Calculated properties

| compound | symmetry | theory | remark | result |
|---|---|---|---|---|
| Bi2Sb2S3 | R-3m | HSE06 with spin–orbit coupling | - | intrinsic Seebeck coefficient at 300 K with DOS scattering -116 μV K⁻¹; intrinsic Seebeck coefficient at 600 K with DOS scattering -61 μV K⁻¹; intrinsic Seebeck coefficient at 900 K with DOS scattering -39 μV K⁻¹ |
| monoclinic ordered Ba0.5Sr0.25Ca0.25Te | P2/m, monoclinic | r2SCAN with spin–orbit coupling | - | intrinsic Seebeck coefficient at 900 K with DOS scattering -210 μV K⁻¹ |
| trigonal HfCu2P2 | P-3m1, trigonal | r2SCAN with spin–orbit coupling | The undoped crystal's own electrons and holes change the coefficient by 10 μV/K or more up to 10²¹ per cm³ at 300 K, up to 10²¹ at 600 K and up to 10²¹ at 900 K, and the second set's often at heavier doping and lower temperature too. Those values, of which some even have their sign reversed, hang on the overlap, and on giving electrons and holes the same relaxation time. r2SCAN can close a real gap | intrinsic Seebeck coefficient at 300 K with DOS scattering 2 μV K⁻¹; intrinsic Seebeck coefficient at 600 K with DOS scattering 6 μV K⁻¹; intrinsic Seebeck coefficient at 900 K with DOS scattering 12 μV K⁻¹ |
| PbSe2 | Pa-3 | HSE06 with spin–orbit coupling | - | intrinsic Seebeck coefficient at 300 K with DOS scattering -463 μV K⁻¹; intrinsic Seebeck coefficient at 600 K with DOS scattering -192 μV K⁻¹; intrinsic Seebeck coefficient at 900 K with DOS scattering -20 μV K⁻¹ |
| rhombohedral magnesium indium selenide | R-3m, rhombohedral | HSE06 with spin–orbit coupling | - | intrinsic Seebeck coefficient at 900 K with DOS scattering -635 μV K⁻¹ |
| BeSiSb2 | I-42d | r2SCAN with spin–orbit coupling | The undoped crystal's own electrons and holes change the coefficient by 10 μV/K or more up to 10¹⁸ per cm³ at 600 K and up to 10¹⁹ at 900 K, and the second set's often at heavier doping and lower temperature too. Those values hang on the gap, and on giving electrons and holes the same relaxation time. r2SCAN usually makes a gap too narrow. HSE06 gives these bands a gap of 0.73 eV | intrinsic Seebeck coefficient at 300 K with DOS scattering 298 μV K⁻¹; intrinsic Seebeck coefficient at 600 K with DOS scattering 168 μV K⁻¹; intrinsic Seebeck coefficient at 900 K with DOS scattering 127 μV K⁻¹ |
| tetragonal ordered Hg0.4Cd0.4Zn0.2Te | I-4m2, tetragonal | r2SCAN with spin–orbit coupling | The undoped crystal's own electrons and holes change the coefficient by 10 μV/K or more up to 10¹⁹ per cm³ at 600 K and up to 10¹⁹ at 900 K, and the second set's often at heavier doping and lower temperature too. Those values, of which some even have their sign reversed, hang on the gap, and on giving electrons and holes the same relaxation time. r2SCAN usually makes a gap too narrow. HSE06 gives these bands a gap of 0.60 eV | intrinsic Seebeck coefficient at 300 K with DOS scattering -409 μV K⁻¹; intrinsic Seebeck coefficient at 600 K with DOS scattering -194 μV K⁻¹; intrinsic Seebeck coefficient at 900 K with DOS scattering -131 μV K⁻¹ |
| tetragonal Ga2TeSe2 | I41md, tetragonal | r2SCAN with spin–orbit coupling | - | intrinsic Seebeck coefficient at 900 K with DOS scattering -444 μV K⁻¹ |
| tetragonal hafnium silicon telluride | P4/nmm, tetragonal | HSE06 with spin–orbit coupling | - | intrinsic Seebeck coefficient at 300 K with DOS scattering 3 μV K⁻¹; intrinsic Seebeck coefficient at 900 K with DOS scattering 9 μV K⁻¹ |
| SrAg2F8 | I422 | r2SCAN with spin–orbit coupling | - | intrinsic Seebeck coefficient at 900 K with DOS scattering 565 μV K⁻¹ |
| tetragonal Zr3Pd4Bi4 | I-42m, tetragonal | HSE06 with spin–orbit coupling | - | intrinsic Seebeck coefficient at 300 K with DOS scattering -864 μV K⁻¹; intrinsic Seebeck coefficient at 600 K with DOS scattering -439 μV K⁻¹; intrinsic Seebeck coefficient at 900 K with DOS scattering -290 μV K⁻¹ |
| orthorhombic HfCoP | Pnma, orthorhombic | HSE06 with spin–orbit coupling | - | intrinsic Seebeck coefficient at 300 K with DOS scattering -25 μV K⁻¹; intrinsic Seebeck coefficient at 600 K with DOS scattering -46 μV K⁻¹; intrinsic Seebeck coefficient at 900 K with DOS scattering -50 μV K⁻¹ |